DFT results

When a PdMoHf2(110) slab (space group Fm-3m) (thickness t = 4.6 Å) is calculated with PBEsol+DMFT, the electronic specific heat coefficient C_el/T is 7.184 mJ/(mol K²). When AlW5Ti6 (space group Immm) (+3% uniaxial deformation along [100]) is calculated with PBEsol+DMFT, the electronic specific heat coefficient C_el/T is 29.66 mJ/(mol K²). When LaIr3Ni2 (space group P6/mmm) is calculated with PBEsol+DMFT, the electronic specific heat coefficient C_el/T is 14.172 mJ/(mol K²). When Sn2TiSe6 (space group P-31m) is calculated with PBEsol+DMFT, the electronic specific heat coefficient C_el/T is 1.917 mJ/(mol K²).